Compound  Space group  Theory  Result
Ti2Sn  P63/mmc  PET-MAD-S 1.6 (machine-learned potential)  unit cell volume 108.9 Å³; number of atoms in the cell 6; volume per atom 18.15 Å³
Ce2SnO6  P-3m1  PET-OMat-S (machine-learned potential)  unit cell volume 116.3 Å³; number of formula units Z 1
Ca2AsI  R-3m  r²SCAN+rVV10  unit cell volume (hexagonal axes) 365.0 Å³; number of formula units Z 3
CoCuRh4O8  F-43m  DFT-PBEsol  unit cell volume (56 atoms) 604.5 Å³
PbCd4S5  I4/mmm  DFT-PBEsol  unit cell volume 419.2 Å³; number of atoms in the cell 20; volume per atom 20.96 Å³
Ca2NbO4  Cmmm  DFT (r2SCAN)  unit cell volume 410.2 Å³; number of atoms in the cell 28
In8ZrSi7O28  Cm  B3LYP  unit cell volume 1116 Å³; number of formula units Z 2
Co2PAs2Cl  P2_1  SevenNet-0 (machine-learned potential)  unit cell volume 179.9 Å³; number of atoms in the cell 12